Calculated properties

monoclinic CuPr4Br5 (C2/m) / r²SCAN+rVV10 / field gradient Vzz (Cu) -3.15 ×10²¹ V/m² / field gradient's asymmetry (Cu) 0.71 / quadrupole coupling size (Cu) 16.8 MHz / highest NQR line (Cu) 9.06 MHz
tetragonal FeHf4P (P4/mcc) / DFT-r2SCAN / field gradient Vzz (Hf) 7.03 ×10²¹ V/m² / field gradient's asymmetry (Hf) 0.70 / quadrupole coupling size (Hf) 573 MHz / highest NQR line (Hf) 116 MHz / field gradient Vzz (Fe) -3.04 ×10²¹ V/m² / field gradient's asymmetry (Fe) 0.00
tetragonal TcRb2Br5Cl (I4mm) / r²SCAN+rVV10 / field gradient Vzz (Rb) 0.40 ×10²¹ V/m² / field gradient's asymmetry (Rb) 0.11 / quadrupole coupling size (Rb) 1.31 MHz / highest NQR line (Rb) 0.655 MHz / field gradient Vzz (Tc) -1.58 ×10²¹ V/m² / field gradient's asymmetry (Tc) 0.01
Ca2SiSe4 (Ama2) / r²SCAN+rVV10 / field gradient Vzz (Si) 0.54 ×10²¹ V/m² / field gradient's asymmetry (Si) 0.93
orthorhombic NiSiSe (Pca2_1) / DFT-r2SCAN / field gradient Vzz (Ni) -1.93 ×10²¹ V/m² / field gradient's asymmetry (Ni) 0.82 / quadrupole coupling size (Ni) 7.56 MHz / highest NQR line (Ni) 4.18 MHz / field gradient Vzz (Si) 3.68 ×10²¹ V/m² / field gradient's asymmetry (Si) 0.12
CaFeO3 (P-1) / r²SCAN+U / field gradient Vzz (Ca) 3.73 ×10²¹ V/m² / field gradient's asymmetry (Ca) 0.61 / quadrupole coupling size (Ca) 3.68 MHz / highest NQR line (Ca) 0.758 MHz
monoclinic UCaRb2Se4 (P2/m) / r²SCAN+rVV10 / field gradient Vzz (Ca) 0.76 ×10²¹ V/m² / field gradient's asymmetry (Ca) 0.34 / quadrupole coupling size (Ca) 0.750 MHz / highest NQR line (Ca) 0.159 MHz
cubic Pd3CdO4 (Pm-3n) / DFT-r2SCAN / field gradient Vzz (Cd) 0.00 ×10²¹ V/m² / field gradient Vzz (O) -8.71 ×10²¹ V/m² / field gradient's asymmetry (O) 0.00 / quadrupole coupling size (O) 5.39 MHz / highest NQR line (O) 1.62 MHz